DFT results

r2SCAN+rVV10 predicts that CHN5O2 [P21] has a cell volume V (36 atoms) of 383.0 Å³.
PET-MAD-S 1.6 (machine-learned potential) gives Na2LaSbSe4 [P2/m] a cell volume V of 218.2 Å³ and a number of formula units Z of 1.
PET-OMat-S (machine-learned potential) gives RuCoNiPt2Al5 [Amm2] a cell volume V (Z = 2) of 266.9 Å³.
GGA-PBEsol gives Cr2Ru5Rh5 [P-4m2] a cell volume V (Z = 1) of 157.1 Å³.